Simulation summary

Q: What does r2SCAN+U+rVV10 give for MoCu8Tl23Br48 (P-1)?
A: The cell volume V (80 atoms) is 2333 Å³.

Q: What does TM give for InZnTi4N2 (P-6m2)?
A: The unit cell volume (Z = 1) is 108.4 Å³.

Q: What does r2SCAN give for alpha-Zr (P63/mmc)?
A: The volume of the conventional unit cell is 47.01 Å³, the number of atoms in the cell is 2 and the volume per atom is 23.50 Å³.

Q: What does r2SCAN give for Mg4NiGe (P4/nbm)?
A: The unit cell volume (Z = 6) is 679.0 Å³.

Task: estimate the PBEsol result for brookite (titanium dioxide).
Answer: cell volume V 255.6 Å³ and number of formula units Z 8

Task: estimate the PBE+D3(BJ) result for ordered Ta0.25Nb0.75S2 (P2/m).
Answer: volume of the conventional unit cell (12 atoms) 227.6 Å³

Q: What does PBE give for BaTaNbO6 (P-31m)?
A: The cell volume V is 287.3 Å³ and the number of atoms in the cell is 18.

Task: estimate the HSE06 result for MoCo6Ga (P4/mmm).
Answer: cell volume (8 atoms) 86.77 Å³

Q: What does SevenNet-l3i5 (machine-learned potential) give for Pt2LaSi2 (Fmmm)?
A: The conventional cell volume is 371.2 Å³ and the number of formula units Z is 4.

Task: estimate the r2SCAN result for In10MgSe8S8 (R-3m).
Answer: unit-cell volume (hexagonal axes) 2005 Å³ and number of formula units Z 3

Task: estimate the r2SCAN result for Ga3Ca2Sr (Cmmm).
Answer: cell volume V (Z = 2) 311.0 Å³

Q: What does MACE-MPA-0 (machine-learned potential) give for LaRhSi2 (Cmcm)?
A: The cell volume V is 312.3 Å³ and the number of atoms in the cell is 16.